FeGe2 [I4/mcm] | r²SCAN | D_calc: 7.78 g/cc | energy above the convex hull of competing phases: 130 meV atom⁻¹ | cohesive energy per atom: 4.05 eV/atom | N(E_F): 0.15 per eV per atom [experiment: density 7.7 g/cm³ (tetragonal)]
tetragonal CoReW₂ [#131] | r²SCAN | D_calc: 17.71 g/cc | cohesive energy per atom: 6.90 eV/atom | N(E_F): 0.886 per eV per atom
hexagonal H₆RhTh [#174] | r²SCAN | D_calc: 8.44 g/cc | cohesive energy per atom: 3.48 eV/atom | N(E_F): 0.165 per eV per atom
trigonal AlBiBr₄ [#144] | r²SCAN+D4 | D_calc: 4.44 g/cc | energy above the convex hull of competing phases: 84 meV atom⁻¹
monoclinic F₅HKOP [#4] | r²SCAN+rVV10 | D_calc: 2.22 g/cc | energy above the convex hull of competing phases: 60 meV atom⁻¹ | cohesive energy per atom: 4.19 eV/atom
CsCu2Cl3 [Cmcm] | r²SCAN+rVV10 | D_calc: 4.15 g/cc | energy above the convex hull of competing phases: 31 meV atom⁻¹ | cohesive energy per atom: 3.37 eV/atom
Lu2HgF8 [Cm] | r²SCAN | D_calc: 8.53 g/cc | energy above the convex hull of competing phases: 46 meV atom⁻¹ | cohesive energy per atom: 5.06 eV/atom
C15 Ir₂Sr | r²SCAN | D_calc: 13.73 g/cc | cohesive energy per atom: 5.67 eV/atom | N(E_F): 0.63 per eV per atom
rhombohedral BrInSb₂Se₄ [#160] | r²SCAN+rVV10 | D_calc: 5.67 g/cc | cohesive energy per atom: 3.03 eV/atom
tetragonal Ni₂O₄Ti [#139] | r²SCAN+U | D_calc: 5.45 g/cc | energy above the convex hull of competing phases: 120 meV atom⁻¹
TiNbC [Cmmm] | r²SCAN | D_calc: 6.19 g/cc | cohesive energy per atom: 6.89 eV/atom | N(E_F): 0.45 per eV per atom
cubic Bi₄K₃Li₉ [#221] | r²SCAN+rVV10 | D_calc: 4.58 g/cc | energy above the convex hull of competing phases: 55 meV atom⁻¹ | cohesive energy per atom: 2.27 eV/atom
trigonal CCaY₂ [#164] | r²SCAN | D_calc: 3.50 g/cc | energy above the convex hull of competing phases: 28 meV atom⁻¹ | cohesive energy per atom: 4.77 eV/atom | N(E_F): 0.49 per eV per atom
monoclinic C₂Ca₂FeN₂ [#12] | r²SCAN | D_calc: 3.09 g/cc | energy above the convex hull of competing phases: 161 meV atom⁻¹ | cohesive energy per atom: 5.32 eV/atom | N(E_F): 0.16 per eV per atom
rhombohedral As₃CdKO₆ [#146] | r²SCAN | D_calc: 3.89 g/cc | energy above the convex hull of competing phases: 127 meV atom⁻¹ | cohesive energy per atom: 3.82 eV/atom
ZrCuSiAs-type AsLaOZn | r²SCAN | D_calc: 6.43 g/cc | energy above the convex hull of competing phases: -132 meV atom⁻¹ | cohesive energy per atom: 4.86 eV/atom
monoclinic ClI [#14] | r²SCAN+rVV10 | D_calc: 4.04 g/cc | cohesive energy per atom: 1.63 eV/atom [experiment: density 3.86 g/cm³ (α, 273 K)]
tetragonal Au₂Gd₂Sn [#127] | r²SCAN | D_calc: 11.44 g/cc | energy above the convex hull of competing phases: 36 meV atom⁻¹ | cohesive energy per atom: 4.49 eV/atom | N(E_F): 0.44 per eV per atom
tetragonal H₆MnNa₂Ni [#127] | r²SCAN | D_calc: 3.05 g/cc | energy above the convex hull of competing phases: 45 meV atom⁻¹ | cohesive energy per atom: 2.58 eV/atom
hexagonal AsHg₃ISe₄ [#186] | r²SCAN+D4 | D_calc: 6.47 g/cc
hexagonal CsFeGeO₄ [#173] | r²SCAN | D_calc: 4.26 g/cc | energy above the convex hull of competing phases: 15 meV atom⁻¹ | cohesive energy per atom: 4.78 eV/atom
monoclinic Cl₂O₅W₂ [#15] | r²SCAN+rVV10 | D_calc: 5.43 g/cc | energy above the convex hull of competing phases: 10 meV atom⁻¹ | cohesive energy per atom: 5.78 eV/atom
cubic La₃Th₅ [#229] | r²SCAN+rVV10 | D_calc: 10.12 g/cc | energy above the convex hull of competing phases: 38 meV atom⁻¹ | cohesive energy per atom: 5.52 eV/atom | N(E_F): 1.43 per eV per atom
rhombohedral CoMn₂NbO₆ [#146] | r²SCAN | D_calc: 5.48 g/cc | cohesive energy per atom: 5.60 eV/atom
trigonal C₄K₃Pd₂Rb [#156] | r²SCAN+rVV10 | D_calc: 3.20 g/cc | energy above the convex hull of competing phases: 8 meV atom⁻¹ | cohesive energy per atom: 4.36 eV/atom
orthorhombic AuFeO₆Pt₂ [#65] | r²SCAN+U | D_calc: 10.52 g/cc
GdPtSi2 [Cmcm] | r²SCAN | D_calc: 9.26 g/cc | cohesive energy per atom: 5.79 eV/atom | N(E_F): 0.30 per eV per atom
monoclinic O₆ThV₂ [#12] | r²SCAN | D_calc: 6.27 g/cc | energy above the convex hull of competing phases: 48 meV atom⁻¹ | cohesive energy per atom: 6.70 eV/atom
tetragonal BF₄Rb [#141] | r²SCAN+rVV10 | D_calc: 3.33 g/cc | energy above the convex hull of competing phases: -302 meV atom⁻¹ | cohesive energy per atom: 5.06 eV/atom
C14 Laves phase TiFe2 [P63/mmc] | PBE | D_calc: 6.93 g/cc | energy above the convex hull of competing phases: 9 meV atom⁻¹ | cohesive energy per atom: 5.33 eV/atom | N(E_F): 1.09 per eV per atom
tetragonal Bi₃Cd₄K [#123] | r²SCAN | D_calc: 7.09 g/cc | energy above the convex hull of competing phases: 5 meV atom⁻¹ | cohesive energy per atom: 1.66 eV/atom | N(E_F): 0.09 per eV per atom
AgAuI2 [C2/m] | r²SCAN+rVV10 | D_calc: 7.10 g/cc | cohesive energy per atom: 2.60 eV/atom